Simulation summary

When Dy4CrGa12 intermetallic (space group No. 229) is calculated with r2SCAN meta-GGA, the net moment without 4f moments is 3.13 μB per formula unit, the magnetisation without 4f moments is 0.12 T and the spin polarisation at Fermi level percent without 4f moments is -11.